First-principles data

| Compound | Space group | Theory | Remark | Result |
|---|---|---|---|---|
| intermetallic BaLa3Au4 | Pm, no. 6 | r2SCAN | - | 11 component of the elastic stiffness tensor in Voigt notation 79.3 GPa; 12 component of the elastic stiffness tensor in Voigt notation 53.5 GPa; 13 component of the elastic stiffness tensor in Voigt notation 49.2 GPa; 22 component of the elastic stiffness tensor in Voigt notation 86.2 GPa; 23 component of the elastic stiffness tensor in Voigt notation 47.9 GPa; 33 component of the elastic stiffness tensor in Voigt notation 74.3 GPa |
| AlGa2Ir2NiZr3 | Amm2, no. 38 | r2SCAN | - | 44 component of the elastic stiffness tensor in Voigt notation 77.8 GPa; 55 component of the elastic stiffness tensor in Voigt notation 101 GPa; 66 component of the elastic stiffness tensor in Voigt notation 99.6 GPa |
| intermetallic Ti3Ta2Nb3 | Immm, no. 71 | r2SCAN | - | 44 component of the elastic stiffness tensor in Voigt notation 10.2 GPa; 55 component of the elastic stiffness tensor in Voigt notation 20.0 GPa; 66 component of the elastic stiffness tensor in Voigt notation 31.7 GPa |
| C6H6N2OS2 | P2_1, no. 4 | r2SCAN+rVV10 | - | 46 component of the elastic stiffness tensor in Voigt notation 2.8 GPa |
| strontium copper silver nitride (Sr2CuAgN) | P4/mmm, no. 123 | r2SCAN | - | 11 component of the elastic stiffness tensor in Voigt notation 106 GPa; 12 component of the elastic stiffness tensor in Voigt notation 23.9 GPa; 13 component of the elastic stiffness tensor in Voigt notation 31.3 GPa; 33 component of the elastic stiffness tensor in Voigt notation 156 GPa; 44 component of the elastic stiffness tensor in Voigt notation 25.7 GPa; 66 component of the elastic stiffness tensor in Voigt notation 20.6 GPa |
| calcium yttrium iridium germanide (CaYIr4Ge4) | P4/mmm, no. 123 | r2SCAN | - | 11 component of the elastic stiffness tensor in Voigt notation 261 GPa; 12 component of the elastic stiffness tensor in Voigt notation 112 GPa; 13 component of the elastic stiffness tensor in Voigt notation 89.3 GPa; 33 component of the elastic stiffness tensor in Voigt notation 233 GPa; 44 component of the elastic stiffness tensor in Voigt notation 72.1 GPa; 66 component of the elastic stiffness tensor in Voigt notation 110 GPa |
| strontium silver fluoride (Sr2AgF6) | P-1, no. 2 | r2SCAN | - | 44 component of the elastic stiffness tensor in Voigt notation 24.2 GPa; 55 component of the elastic stiffness tensor in Voigt notation 31.5 GPa; 66 component of the elastic stiffness tensor in Voigt notation 29.5 GPa; 14 component of the elastic stiffness tensor in Voigt notation -4.7 GPa; 15 component of the elastic stiffness tensor in Voigt notation 1.8 GPa; 16 component of the elastic stiffness tensor in Voigt notation 2.5 GPa |
| potassium copper oxide (K3Cu2O4) | Cmcm, no. 63 | r2SCAN | - | 44 component of the elastic stiffness tensor in Voigt notation 5.3 GPa; 55 component of the elastic stiffness tensor in Voigt notation 27.3 GPa; 66 component of the elastic stiffness tensor in Voigt notation 12.1 GPa |
| Ca2InGa6 | P-3m1 | r2SCAN | - | 11 component of the elastic stiffness tensor in Voigt notation 88.1 GPa; 12 component of the elastic stiffness tensor in Voigt notation 40.1 GPa; 13 component of the elastic stiffness tensor in Voigt notation 36.4 GPa; 33 component of the elastic stiffness tensor in Voigt notation 109 GPa; 44 component of the elastic stiffness tensor in Voigt notation 22.5 GPa; 14 component of the elastic stiffness tensor in Voigt notation -10.9 GPa |
| gold tantalum fluoride (AuTa2F12) | P-1, no. 2 | r2SCAN+rVV10 | - | 24 component of the elastic stiffness tensor in Voigt notation 3.2 GPa; 25 component of the elastic stiffness tensor in Voigt notation -2.2 GPa; 26 component of the elastic stiffness tensor in Voigt notation -2.2 GPa; 34 component of the elastic stiffness tensor in Voigt notation 2.8 GPa; 35 component of the elastic stiffness tensor in Voigt notation -1.5 GPa; 36 component of the elastic stiffness tensor in Voigt notation -3.9 GPa |
| intermetallic Au3Zn2In2 | C2/m, no. 12 | r2SCAN | elastically unstable | 11 component of the elastic stiffness tensor in Voigt notation 92.6 GPa; 12 component of the elastic stiffness tensor in Voigt notation 74.5 GPa; 13 component of the elastic stiffness tensor in Voigt notation 59.0 GPa; 22 component of the elastic stiffness tensor in Voigt notation 136 GPa; 23 component of the elastic stiffness tensor in Voigt notation 69.9 GPa; 33 component of the elastic stiffness tensor in Voigt notation 110 GPa |
| C10H12CuN4O4 | P2_1/c, no. 14 | r2SCAN+rVV10 | - | 44 component of the elastic stiffness tensor in Voigt notation 5.2 GPa; 55 component of the elastic stiffness tensor in Voigt notation 12.1 GPa; 66 component of the elastic stiffness tensor in Voigt notation 10.7 GPa; 15 component of the elastic stiffness tensor in Voigt notation -2.4 GPa; 25 component of the elastic stiffness tensor in Voigt notation 0.7 GPa; 35 component of the elastic stiffness tensor in Voigt notation -15.2 GPa |
| C10H12CdN10O4S2 | P2_1/c, no. 14 | r2SCAN+rVV10 | - | 11 component of the elastic stiffness tensor in Voigt notation 21.2 GPa; 12 component of the elastic stiffness tensor in Voigt notation 13.2 GPa; 13 component of the elastic stiffness tensor in Voigt notation 10.0 GPa; 22 component of the elastic stiffness tensor in Voigt notation 33.5 GPa; 23 component of the elastic stiffness tensor in Voigt notation 21.5 GPa; 33 component of the elastic stiffness tensor in Voigt notation 33.7 GPa |
| FeSi (iron monosilicide) | P2_1/c, no. 14 | r2SCAN | - | 11 component of the elastic stiffness tensor in Voigt notation 364 GPa; 12 component of the elastic stiffness tensor in Voigt notation 134 GPa; 13 component of the elastic stiffness tensor in Voigt notation 106 GPa; 22 component of the elastic stiffness tensor in Voigt notation 419 GPa; 23 component of the elastic stiffness tensor in Voigt notation 123 GPa; 33 component of the elastic stiffness tensor in Voigt notation 259 GPa |
| GdKS4Si | P2_1, no. 4 | r2SCAN+rVV10 | - | 46 component of the elastic stiffness tensor in Voigt notation -0.4 GPa |
| Ta6W | R-3 | r2SCAN | - | 15 component of the elastic stiffness tensor in Voigt notation -3.6 GPa |
| cesium calcium cerium selenide (Cs2CaCe2Se6) | C2/m, no. 12 | r2SCAN+rVV10 | - | 44 component of the elastic stiffness tensor in Voigt notation 11.7 GPa; 55 component of the elastic stiffness tensor in Voigt notation 14.0 GPa; 66 component of the elastic stiffness tensor in Voigt notation 17.9 GPa; 15 component of the elastic stiffness tensor in Voigt notation -5.7 GPa; 25 component of the elastic stiffness tensor in Voigt notation 4.9 GPa; 35 component of the elastic stiffness tensor in Voigt notation 0.5 GPa |
| PtGeTe4 | C2/m | r2SCAN+rVV10 | - | 11 component of the elastic stiffness tensor in Voigt notation 61.8 GPa; 12 component of the elastic stiffness tensor in Voigt notation 55.5 GPa; 13 component of the elastic stiffness tensor in Voigt notation 35.1 GPa; 22 component of the elastic stiffness tensor in Voigt notation 126 GPa; 23 component of the elastic stiffness tensor in Voigt notation 25.1 GPa; 33 component of the elastic stiffness tensor in Voigt notation 115 GPa |
| lanthanum hafnium vanadium nitride (La2HfVN5) | Cmc2_1, no. 36 | r2SCAN | - | 44 component of the elastic stiffness tensor in Voigt notation 72.8 GPa; 55 component of the elastic stiffness tensor in Voigt notation 50.8 GPa; 66 component of the elastic stiffness tensor in Voigt notation 95.7 GPa |
| MnN2S2 | P-1, no. 2 | r2SCAN+rVV10 | - | 11 component of the elastic stiffness tensor in Voigt notation 92.0 GPa; 12 component of the elastic stiffness tensor in Voigt notation 15.1 GPa; 13 component of the elastic stiffness tensor in Voigt notation 5.9 GPa; 22 component of the elastic stiffness tensor in Voigt notation 84.7 GPa; 23 component of the elastic stiffness tensor in Voigt notation 4.7 GPa; 33 component of the elastic stiffness tensor in Voigt notation 15.8 GPa |
| intermetallic VFeRuAl | F-43m, no. 216 | r2SCAN | - | 11 component of the elastic stiffness tensor in Voigt notation 446 GPa; 12 component of the elastic stiffness tensor in Voigt notation 145 GPa; 44 component of the elastic stiffness tensor in Voigt notation 140 GPa |
| intermetallic LaRuPtGa2 | P4/nmm, no. 129 | r2SCAN | - | 11 component of the elastic stiffness tensor in Voigt notation 169 GPa; 12 component of the elastic stiffness tensor in Voigt notation 91.0 GPa; 13 component of the elastic stiffness tensor in Voigt notation 103 GPa; 33 component of the elastic stiffness tensor in Voigt notation 159 GPa; 44 component of the elastic stiffness tensor in Voigt notation 22.7 GPa; 66 component of the elastic stiffness tensor in Voigt notation 33.5 GPa |
| intermetallic La4CoCu | P2_1/m, no. 11 | r2SCAN | - | 44 component of the elastic stiffness tensor in Voigt notation 13.8 GPa; 55 component of the elastic stiffness tensor in Voigt notation 11.8 GPa; 66 component of the elastic stiffness tensor in Voigt notation 11.3 GPa; 15 component of the elastic stiffness tensor in Voigt notation -5.4 GPa; 25 component of the elastic stiffness tensor in Voigt notation 0.2 GPa; 35 component of the elastic stiffness tensor in Voigt notation -3.7 GPa |
| SrMgCu2 | R-3m | r2SCAN | - | 11 component of the elastic stiffness tensor in Voigt notation 83.5 GPa; 12 component of the elastic stiffness tensor in Voigt notation 49.0 GPa; 13 component of the elastic stiffness tensor in Voigt notation 18.7 GPa; 33 component of the elastic stiffness tensor in Voigt notation 61.2 GPa; 44 component of the elastic stiffness tensor in Voigt notation 14.1 GPa; 14 component of the elastic stiffness tensor in Voigt notation -1.0 GPa |
| yttrium silver bismuth sulfide (YAgBi2S5) | Cmc2_1, no. 36 | r2SCAN+rVV10 and r2SCAN | - | 11 component of the elastic stiffness tensor in Voigt notation 95.6 GPa; 12 component of the elastic stiffness tensor in Voigt notation 17.6 GPa; 13 component of the elastic stiffness tensor in Voigt notation 23.4 GPa; 22 component of the elastic stiffness tensor in Voigt notation 29.4 GPa; 23 component of the elastic stiffness tensor in Voigt notation 22.4 GPa; 33 component of the elastic stiffness tensor in Voigt notation 45.4 GPa |
| nickel gallium phosphide (Ni7GaP2) | I4/mmm, no. 139 | r2SCAN | - | 11 component of the elastic stiffness tensor in Voigt notation 306 GPa; 12 component of the elastic stiffness tensor in Voigt notation 147 GPa; 13 component of the elastic stiffness tensor in Voigt notation 159 GPa; 33 component of the elastic stiffness tensor in Voigt notation 293 GPa; 44 component of the elastic stiffness tensor in Voigt notation 102 GPa; 66 component of the elastic stiffness tensor in Voigt notation 76.5 GPa |
| zirconium gold tin carbide (Zr4AuSnC2) | P-6m2, no. 187 | r2SCAN | - | 11 component of the elastic stiffness tensor in Voigt notation 242 GPa; 12 component of the elastic stiffness tensor in Voigt notation 97.2 GPa; 13 component of the elastic stiffness tensor in Voigt notation 94.9 GPa; 33 component of the elastic stiffness tensor in Voigt notation 250 GPa; 44 component of the elastic stiffness tensor in Voigt notation 42.4 GPa |
| C10H8O3 | P-1, no. 2 | r2SCAN+rVV10 | - | 45 component of the elastic stiffness tensor in Voigt notation -0.4 GPa; 46 component of the elastic stiffness tensor in Voigt notation -1.1 GPa; 56 component of the elastic stiffness tensor in Voigt notation 3.1 GPa |
| yttrium hafnium zirconium nitride (YHf2Zr3N6) | C2/m, no. 12 | r2SCAN | - | 11 component of the elastic stiffness tensor in Voigt notation 513 GPa; 12 component of the elastic stiffness tensor in Voigt notation 116 GPa; 13 component of the elastic stiffness tensor in Voigt notation 120 GPa; 22 component of the elastic stiffness tensor in Voigt notation 452 GPa; 23 component of the elastic stiffness tensor in Voigt notation 186 GPa; 33 component of the elastic stiffness tensor in Voigt notation 437 GPa |
| intermetallic La3CuAg2In3 | P-62m, no. 189 | r2SCAN | - | 11 component of the elastic stiffness tensor in Voigt notation 95.2 GPa; 12 component of the elastic stiffness tensor in Voigt notation 41.3 GPa; 13 component of the elastic stiffness tensor in Voigt notation 54.5 GPa; 33 component of the elastic stiffness tensor in Voigt notation 90.4 GPa; 44 component of the elastic stiffness tensor in Voigt notation 37.7 GPa |
| barium platinum iridium nitride (Ba2PtIrN2) | Pmmm, no. 47 | r2SCAN | - | 11 component of the elastic stiffness tensor in Voigt notation 326 GPa; 12 component of the elastic stiffness tensor in Voigt notation 47.1 GPa; 13 component of the elastic stiffness tensor in Voigt notation 46.0 GPa; 22 component of the elastic stiffness tensor in Voigt notation 260 GPa; 23 component of the elastic stiffness tensor in Voigt notation 60.7 GPa; 33 component of the elastic stiffness tensor in Voigt notation 132 GPa |
| strontium aluminum silicide (Sr3Al3Si2) | Cmcm, no. 63 | r2SCAN | - | 11 component of the elastic stiffness tensor in Voigt notation 106 GPa; 12 component of the elastic stiffness tensor in Voigt notation 26.1 GPa; 13 component of the elastic stiffness tensor in Voigt notation 28.0 GPa; 22 component of the elastic stiffness tensor in Voigt notation 78.6 GPa; 23 component of the elastic stiffness tensor in Voigt notation 26.1 GPa; 33 component of the elastic stiffness tensor in Voigt notation 83.0 GPa |